When NiSn with 4 of 10 Ni atoms replaced by Pt is calculated with DFT-r2SCAN, the volume change on forming from the elements is -8.31 %, the heat of formation is -0.4454 eV/atom and the energy above competing phases is -0.0139 eV/atom.

When AuAl with Fe on 1 of 12 Au sites and Ga on 1 of 12 Al sites is calculated with DFT-r2SCAN, the volume change on forming from the elements is 2.03 %, the heat of formation is -0.349 eV/atom and the energy above competing phases is 0.036 eV/atom.

When crystalline Au3In is calculated with DFT-r2SCAN, the volume change on forming from the elements is -6.77 %, the heat of formation is -54.4 kJ/mol and the energy above competing phases is 0.60 kJ/mol.

When co-substituted Ni3Sn4 (Ag on 2/9 Ni sites, Sb on 2/12 Sn sites) is calculated with DFT-r2SCAN, the volume change on forming from the elements is -10.4 %, the heat of formation is -0.153 eV/atom and the energy above competing phases is 0.042 eV/atom.

When Pt13In9 with 4 of 9 In atoms replaced by Ga is calculated with DFT-r2SCAN, the volume change on forming from the elements is -9.28 %, the heat of formation is -0.554 eV/atom and the energy above competing phases is 0.048 eV/atom.

We ran DFT-r2SCAN on Pd2In with Au on 2 of 16 Pd sites and found that its volume change on forming from the elements is -11.41 %, its heat of formation is -0.5443 eV/atom and its energy above competing phases is -0.0080 eV/atom.

We ran DFT-r2SCAN on Cu2Al3 and found that its volume change on forming from the elements is 2.93 %, its heat of formation is -93.10 kJ/mol, its energy above competing phases is -0.90 kJ/mol, its Young's modulus is 168.400 GPa, its bulk modulus is 117.7 GPa and its shear modulus is 66.8 GPa.

We ran DFT-r2SCAN on AuPb2 and found that its volume change on forming from the elements is -1.48 %, its heat of formation is -23.61 kJ/mol and its energy above competing phases is -5.52 kJ/mol.

We ran DFT-r2SCAN on crystalline Ni5Al3 and found that its volume change on forming from the elements is -9.59 %, its heat of formation is -431.60 kJ/mol, its energy above competing phases is -6.80 kJ/mol, its Young's modulus is 223.300 GPa, its bulk modulus is 187.8 GPa and its shear modulus is 85.8 GPa.

We ran DFT-r2SCAN on co-substituted AgIn (Cu on 2/10 Ag sites, Sn on 2/10 In sites) (remark: it fails the test of stability) and found that its volume change on forming from the elements is -1.95 %, its heat of formation is 0.0187 eV/atom and its energy above competing phases is 0.068 eV/atom.

We ran DFT-r2SCAN on co-substituted Au10In3 (Ag on 4/20 Au sites, Pb on 2/6 In sites) and found that its volume change on forming from the elements is -4.76 %, its heat of formation is -0.0967 eV/atom and its energy above competing phases is 0.0052 eV/atom.

We ran DFT-r2SCAN on Cu9Al4 with 7 of 36 Cu atoms replaced by Co (remark: it fails the test of stability) and found that its volume change on forming from the elements is -4.18 %, its heat of formation is -0.217 eV/atom and its energy above competing phases is 0.068 eV/atom.

We ran DFT-r2SCAN on co-substituted AuSn4 (Cu on 2/4 Au sites, Pb on 5/16 Sn sites) and found that its volume change on forming from the elements is 0.442 %, its heat of formation is -0.00893 eV/atom and its energy above competing phases is 0.053 eV/atom.

We ran DFT-r2SCAN on Cu3Al with 1 of 6 Al atoms replaced by Pb (remark: it fails the test of stability) and found that its volume change on forming from the elements is -4.87 %, its heat of formation is -0.112 eV/atom and its energy above competing phases is 0.056 eV/atom.

We ran DFT-r2SCAN on co-substituted Ag3Sn (Cu on 4/18 Ag sites, Bi on 1/6 Sn sites) (remark: it fails the test of stability) and found that its volume change on forming from the elements is -5.99 %, its heat of formation is 0.0456 eV/atom and its energy above competing phases is 0.065 eV/atom.

We ran DFT-r2SCAN on Ni3Sn with 2 of 18 Ni atoms replaced by Ag (remark: it fails the test of stability) and found that its volume change on forming from the elements is -14.2 %, its heat of formation is -0.0838 eV/atom and its energy above competing phases is 0.082 eV/atom.